In4Te3 [Pnnm] | r2SCAN+rVV10 | cohesive energy 2.96 eV/atom
C15 NbCo2, using the r²SCAN-relaxed structure | RPA | cohesive energy 5.17 eV/atom